{"compound": "Cs2VPbCl6", "space_group": "Fm-3m", "method": "PET-OMat-S (machine-learned potential)", "cell volume V (Z = 4) [Å³]": 1249}
{"compound": "wolframite-type ScTaO4", "space_group": "No. 13", "method": "r2SCAN+rVV10", "cell volume V [Å³]": 138.6, "number of formula units Z": 2, "volume per atom [Å³]": 11.55}